Ga2ZnSeS3 (space group P1), n-type conduction / HSE06 + spin-orbit coupling / peak τ-scaled power factor σS²/τ at room temperature 2.0 ×10¹⁰ W/(m K² s) / peak τ-scaled power factor σS²/τ at 600 K 8.3 ×10¹⁰ W/(m K² s) / peak τ-scaled power factor σS²/τ at 900 K 19 ×10¹⁰ W/(m K² s)
Al3GaN4 (space group Pm), N_i, in the growth that favours it most / r2SCAN with HSE06 band edges / defect formation energy with EF halfway between the VBM and CBM 5.73 eV
Bi2Ti3ScP2 (space group P3m1), P3m1 order with 26% unlike pairs / r2SCAN+SOC / calculated band gap Eg 0.00 eV
Ga2SrB2O7 (space group Cmcm) / DFT (r2SCAN) / modulus of elasticity in shear 39.2 GPa / Young's modulus 103 GPa / Poisson's coefficient ν 0.31 / mass density 4.29 g/cm3 / K 89.4 GPa / universal anisotropy index (5G_V/GR + KV/KR − 6) 1.6